Simulation summary

## monoclinic gallium sesquioxide, complex of Ga-site Al and O-site C
HSE06 hybrid DFT results
remark: Al_Ga–C_O(+4) has rearranged away from the named sites
pairing energy (EF = Ev + Eg/2, energy released on pairing): -0.18 eV

## monoclinic indium gallium zinc oxide (P2/m), complex of In-site Sn and In-site W, an ordered alloy
HSE06 hybrid DFT results
remark: Sn_In–W_In(+4) may not be converged; W_In(+3) may not be converged
pairing energy (p-type limit, EF = Ev, energy released on pairing): -0.88 eV
pairing energy (EF = Ev + Eg/2, energy released on pairing): -0.88 eV

## zinc-blende GaAs (F-43m), As on Ga's site next to Sn on Ga's site
HSE06 hybrid DFT results
pairing energy (p-type limit, EF = Ev, energy released on pairing): -0.53 eV
pairing energy (EF = Ev + Eg/2, energy released on pairing): -0.19 eV
pairing energy (n-type limit, EF = Ec, energy released on pairing): 0.01 eV
pairing energy (neutral pair from neutral constituents, energy released on pairing): 0.01 eV

## CuAu-type GaInAs2, complex of In-site Si and an As monovacancy, an ordered alloy
HSE06 hybrid DFT results
remark: the host may rearrange around Si_In–v_As(0)
pairing energy (Si_In• + V_As• + 2 e⁻ -> (Si_In–V_As)×, energy released on pairing): -0.33 eV

## A-lanthanum sesquioxide, complex of La-site Al and La-site Si
HSE06 hybrid DFT results
pairing energy (Fermi level at the host's own trapped hole's level, energy released on pairing): 0.00 eV
pairing energy (EF = Ev + Eg/2, energy released on pairing): -0.06 eV

## hafnium zirconate (Pc), complex of Zr-site Al and O-site F, an ordered alloy
HSE06 hybrid DFT results
pairing energy (EF = Ev + Eg/2, energy released on pairing): 0.56 eV
pairing energy (n-type limit, EF = Ec, energy released on pairing): 0.25 eV
pairing energy (neutral pair from neutral constituents, energy released on pairing): 4.80 eV

## β-trisilicon tetranitride, complex of N-site C and H in an interstitial position
r2SCAN meta-GGA results
pairing energy (C_N• + H_i• -> (C_N–H_i)••, energy released on pairing): -0.84 eV
pairing energy (C_N′ + H_i• -> (C_N–H_i)×, energy released on pairing): 2.21 eV
pairing energy (C_N′ + H_i′ -> (C_N–H_i)′′, energy released on pairing): -0.34 eV

## alpha-germanium, As–vacancy pair
HSE06 hybrid DFT results
pairing energy (As_Ge• + V_Ge′ -> (As_Ge–V_Ge)×, energy released on pairing): 0.94 eV
pairing energy (As_Ge• + V_Ge′′ -> (As_Ge–V_Ge)′, energy released on pairing): 1.11 eV
pairing energy (As_Ge• + V_Ge′′′ -> (As_Ge–V_Ge)′′, energy released on pairing): 1.30 eV
pairing energy (As_Ge• + V_Ge′′′′ -> (As_Ge–V_Ge)′′′, energy released on pairing): 1.43 eV

## wurtzite AlN (P63mc), Si on Al's site next to interstitial N
HSE06 hybrid DFT results
remark: the host may rearrange around Si_Al–N_i(-2)
pairing energy (n-type limit, EF = Ec, energy released on pairing): 1.89 eV

## wurtzite ZnO (P63mc), Ag on Zn's site next to Al on Zn's site
PBE0 results
pairing energy (Ag_Zn× + Al_Zn• -> (Ag_Zn–Al_Zn)•, energy released on pairing): 0.19 eV
pairing energy (Ag_Zn′ + Al_Zn• -> (Ag_Zn–Al_Zn)×, energy released on pairing): 0.61 eV

## sapphire (aluminum(III) oxide), complex of O-site F and Al-site Zn
HSE06 hybrid DFT results
pairing energy (F_O• + Zn_Al× -> (F_O–Zn_Al)•, energy released on pairing): 0.39 eV
pairing energy (F_O• + Zn_Al′ -> (F_O–Zn_Al)×, energy released on pairing): 0.86 eV
pairing energy (F_O′ + Zn_Al′ -> (F_O–Zn_Al)′′, energy released on pairing): 0.89 eV

## h-boron nitride, complex of B-site Mg and B-site Mg
r2SCAN meta-GGA results
remark: Mg_B–Mg_B(+2) can rearrange into a lower defect; the host may rearrange around Mg_B–Mg_B(+2); Mg_B–Mg_B can rearrange into a lower defect
pairing energy (Mg_B• + Mg_B• -> (Mg_B–Mg_B)••, energy released on pairing): 1.42 eV

## α-gallium mononitride, complex of Ga-site Li and Ga-site Li
r2SCAN meta-GGA results
remark: the host may rearrange around Li_Ga–Li_Ga(-1)
pairing energy (Li_Ga′ + Li_Ga× -> (Li_Ga–Li_Ga)′, energy released on pairing): 0.43 eV

## alpha-quartz silicon(IV) oxide, complex of O-site F and a Si monovacancy
HSE06 hybrid DFT results
remark: F_O–v_Si(-3) may not be converged; v_Si(-4) may not be converged
pairing energy (n-type limit, EF = Ec, energy released on pairing): 1.31 eV

## monoclinic zirconium(IV) oxide (P2_1/c), complex of Zr-site Sr and Zr-site Sr
HSE06 hybrid DFT results
remark: the host may rearrange around Sr_Zr–Sr_Zr(-2); the host may rearrange around Sr_Zr(0)
pairing energy (Sr_Zr′′ + Sr_Zr× -> (Sr_Zr–Sr_Zr)′′, energy released on pairing): 1.05 eV

## zinc blende aluminium arsenide (F-43m), complex of Al-site Be and Al-site Si
r2SCAN meta-GGA results
pairing energy (Be_Al′ + Si_Al• -> (Be_Al–Si_Al)×, energy released on pairing): 0.36 eV

## tungstenite (tungsten(IV) sulfide) (P6_3/mmc), complex of S-site Cl and a S monovacancy
HSE06 hybrid DFT results
pairing energy (Cl_S• + V_S× -> (Cl_S–V_S)•, energy released on pairing): 0.05 eV
pairing energy (Cl_S• + V_S′ -> (Cl_S–V_S)×, energy released on pairing): 0.65 eV
pairing energy (Cl_S× + V_S′ -> (Cl_S–V_S)′, energy released on pairing): 0.56 eV

## monoclinic hafnium(IV) oxide, complex of O-site N and Hf-site Sn
r2SCAN meta-GGA results
pairing energy (N_O•••• + Sn_Hf× -> (N_O–Sn_Hf)••••, energy released on pairing): 0.09 eV
pairing energy (N_O•• + Sn_Hf× -> (N_O–Sn_Hf)••, energy released on pairing): 0.28 eV
pairing energy (N_O• + Sn_Hf× -> (N_O–Sn_Hf)•, energy released on pairing): 0.41 eV
pairing energy (N_O′ + Sn_Hf× -> (N_O–Sn_Hf)′, energy released on pairing): 0.29 eV

## rhombohedral lanthanum aluminium oxide (R-3c), aluminum–oxygen divacancy
PBE0 results
remark: the host may rearrange around v_Al–v_O(+3); the host may rearrange around v_Al(+1); a level of v_Al–v_O may be missing
pairing energy (V_Al• + V_O•• -> (V_Al–V_O)•••, energy released on pairing): 1.40 eV

## cubic yttrium sesquioxide (Ia-3), complex of Y-site Hf and O-site N
PBE0 results
remark: Hf_Y–N_O(+5) may not be converged
pairing energy (Hf_Y• + N_O•••• -> (Hf_Y–N_O)•••••, energy released on pairing): -0.94 eV

## MgO (Fm-3m), Ti on Mg's site next to interstitial H
PBE0 results
pairing energy (Ti_Mg•• + H_i• -> (Ti_Mg–H_i)•••, energy released on pairing): -0.71 eV
pairing energy (Ti_Mg• + H_i• -> (Ti_Mg–H_i)••, energy released on pairing): -0.34 eV
pairing energy (Ti_Mg× + H_i• -> (Ti_Mg–H_i)•, energy released on pairing): 0.90 eV
pairing energy (Ti_Mg• + H_i′ -> (Ti_Mg–H_i)×, energy released on pairing): 1.59 eV
pairing energy (Ti_Mg× + H_i′ -> (Ti_Mg–H_i)′, energy released on pairing): 0.96 eV

## HfSiO4 (I41/amd), Si on Hf's site next to a vacancy of Hf
HSE06 hybrid DFT results
remark: the host may rearrange around Si_Hf–v_Hf(+2); the host may rearrange around v_Hf(+2)
pairing energy (Si_Hf× + V_Hf•• -> (Si_Hf–V_Hf)••, energy released on pairing): 1.90 eV

## cubic calcium difluoride (Fm-3m), complex of a F interstitial and H in an interstitial position
PBE0 results
pairing energy (F_i× + H_i• -> (F_i–H_i)•, energy released on pairing): 0.20 eV
pairing energy (F_i′ + H_i• -> (F_i–H_i)×, energy released on pairing): 1.48 eV
pairing energy (F_i′ + H_i′ -> (F_i–H_i)′′, energy released on pairing): -0.35 eV

## zinc blende indium monophosphide (F-43m), complex of P-site S and In-site Zn
HSE06 hybrid DFT results
pairing energy (S_P• + Zn_In′ -> (S_P–Zn_In)×, energy released on pairing): 0.45 eV

## orthorhombic disilicon dinitride oxide (Cmc2_1), complex of Si-site Al and Si-site B
PBE0 results
pairing energy (Al_Si× + B_Si• -> (Al_Si–B_Si)•, energy released on pairing): 0.39 eV
pairing energy (Al_Si× + B_Si× -> (Al_Si–B_Si)×, energy released on pairing): 0.59 eV
pairing energy (Al_Si′ + B_Si× -> (Al_Si–B_Si)′, energy released on pairing): 0.41 eV
pairing energy (Al_Si′ + B_Si′ -> (Al_Si–B_Si)′′, energy released on pairing): -0.64 eV

## zinc blende SiGe (F-43m), complex of Ge-site B and Ge-site B, an ordered alloy
HSE06 hybrid DFT results
pairing energy (p-type limit, EF = Ev, energy released on pairing): -0.45 eV
pairing energy (EF = Ev + Eg/2, energy released on pairing): -0.45 eV
pairing energy (n-type limit, EF = Ec, energy released on pairing): -0.45 eV
pairing energy (neutral pair from neutral constituents, energy released on pairing): -0.45 eV

## bixbyite diindium trioxide (Ia-3), complex of O-site C and In-site Ga
HSE06 hybrid DFT results
pairing energy (n-type limit, EF = Ec, energy released on pairing): 1.16 eV
pairing energy (neutral pair from neutral constituents, energy released on pairing): 1.16 eV

## cubic diamond (carbon), complex of a substitutional B atom and a substitutional Mg atom
HSE06 hybrid DFT results
pairing energy (B_C′ + Mg_C• + h⁺ -> (B_C–Mg_C)•, energy released on pairing): 3.03 eV
pairing energy (B_C′ + Mg_C• -> (B_C–Mg_C)×, energy released on pairing): 1.71 eV
pairing energy (B_C′ + Mg_C× -> (B_C–Mg_C)′, energy released on pairing): 0.93 eV
pairing energy (B_C′ + Mg_C′ -> (B_C–Mg_C)′′, energy released on pairing): -1.06 eV

## rutile TiO2 (P42/mnm), Al on Ti's site next to a vacancy of O
r2SCAN meta-GGA results
remark: sensitive to the host's soft mode
pairing energy (Al_Ti′ + V_O•• -> (Al_Ti–V_O)•, energy released on pairing): 0.12 eV

## 4H-carborundum, complex of Si-site Al and C-site O
HSE06 hybrid DFT results
pairing energy (Al_Si′ + O_C•• -> (Al_Si–O_C)•, energy released on pairing): 1.82 eV
pairing energy (Al_Si′ + O_C• -> (Al_Si–O_C)×, energy released on pairing): 1.31 eV
pairing energy (Al_Si′ + O_C× -> (Al_Si–O_C)′, energy released on pairing): 0.75 eV

## diamond cubic elemental silicon (Fd-3m), complex of a substitutional Zn atom and C in an interstitial position
HSE06 hybrid DFT results
remark: Zn_Si–C_i can rearrange into a lower defect
pairing energy (n-type limit, EF = Ec, energy released on pairing): 0.77 eV

## tetragonal germanium(IV) oxide, complex of O-site N and Ge-site Si
HSE06 hybrid DFT results
remark: N_O–Si_Ge(+4) has rearranged away from the named sites; the host may rearrange around N_O(+4)
pairing energy (N_O•••• + Si_Ge× -> (N_O–Si_Ge)••••, energy released on pairing): 1.71 eV